When the Cu-Au-Sn compound Cu2Au3Sn in Cmmm is calculated with r²SCAN+SOC, the density of states within about 0.2 eV of the Fermi level is 0.284 states/eV per atom.

When Au(001) deposited on niobium monoxide-type NbO(110) is calculated with r²SCAN+rVV10, the work of separation is 2.74 J/m², the work of adhesion (at most twice the metal's surface energy) is 2.74 J/m², the contact angle is 15 degrees and the spacing is 1.98 Å.

When AcPaMo2O8 in I-4 is calculated with r²SCAN+U, the magnetisation is 0.29 T.

We ran HSE06 on Ti4SiN3 in P63/mmc and found that its computed band gap is 0.0 eV.

We ran r²SCAN on Ba2In3Ge2 in C2/m and found that its absorption of a small sphere in water (400 to 700 nm) is 17 μm²/μm³ and its absorption of a small sphere in water (700 to 1350 nm) is 4.4 μm²/μm³.

When the Zr-Nb-In compound Zr2Nb2In in P4/nmm is calculated with r²SCAN, the density is 7.71 g/cm³, the cohesive energy is 5.47 eV/atom and the states at Fermi level is 0.898 per eV per atom.

When Pb2TiO9As2 in P2_1/c is calculated with r²SCAN, the distance to the next valence band is 0.00 eV.

We ran r²SCAN+rVV10 on Pd3InSb8 (palladium indium antimonide) in R-3 (remark: metallic, and in good metals electrons carry most of the heat) and found that its bulk over shear modulus is 2.71, its longitudinal sound speed is 3.98 km/s, its transverse sound speed is 1.98 km/s, its mean sound speed is 2.22 km/s, its Debye temperature is 228 K and its minimum lattice thermal conductivity is 0.53 W/(m K).

When the Mo-Ru compound MoRu in Pm-3m is calculated with HSE06 (remark: doubtful), the density of states within about 0.2 eV of the Fermi level is 0.805 states/eV per atom, the spin polarisation near the Fermi level is 31.82 % and the largest spin moment on one atom is 0.756 μB.

We ran HSE06 on In6Si2O7 in P-3 and found that its computed least direct gap is 0.99 eV.

We ran r²SCAN+rVV10 with HSE06 band edges on Zr3Al3C5(0001) (P6_3/mmc) on a PrOI(001) (P4/nmm) substrate (remark: this method failed a lab check: a barrier's change between two metals on one substrate; 4f levels left out) and found that its electron barrier is 0.71 eV and its hole barrier is 3.61 eV.

When amorphous Se50Si39Te11 is calculated with r²SCAN+rVV10 (remark: a learned potential made the glass; its conductivities tend to be high), the Cahill-Pohl minimum thermal conductivity at 300 K is 0.31 W/(m K), the Cahill-Pohl minimum thermal conductivity at high temperature is 0.31 W/(m K), the longitudinal speed of sound is 2.59 km/s and the transverse speed of sound is 1.48 km/s.

When Zr4S5Se3 in Cm is calculated with HSE06+D3(BJ), the computed smallest direct gap is 1.067 eV.

When La2AuInTe5 (lanthanum gold indium telluride) in Cmc2_1 is calculated with HSE06, the computed band gap is 0.8 eV.

When the Sr-Cu-Al compound Sr3Cu4Al2 in C2/m is calculated with r²SCAN, the energy of formation is -0.2 eV/atom.

We ran r²SCAN on the (111) surface of gupeiite (Fe3Si) (top layer Fe, then Fe and Si) and found that its work function is 4.3 eV.